Computed values

With r2SCAN, we obtain for Sn3RhLa2 in Cm a resistivity times mean free path along worst axis of 30.7 ×10⁻¹⁶ Ω m².

Calculations on Mg3PdBi in P21/m with r2SCAN yield a plasma frequency of 3.83 eV, a rms Fermi velocity of 6.43 ×10⁵ m/s, a resistivity times mean free path of 23.0 ×10⁻¹⁶ Ω m², a lowest plasma frequency of 2.84 eV, a highest plasma frequency of 4.40 eV and a resistivity times mean free path along best axis of 17.5 ×10⁻¹⁶ Ω m².